Calculated properties

Calculations on ZrRu$_2$Si$_2$ (space group #139) with DFT-r2SCAN yield an energy above the hull (EAH) of 26 meV/atom, a cohesive energy (E$_{coh}$) of 6.36 eV atom⁻¹, a DOS(E$_F$) of 0.32 per eV per atom, a bare Sommerfeld coefficient of 3.75 mJ/(mol K²) and a ρ of 7.48 g/cm3.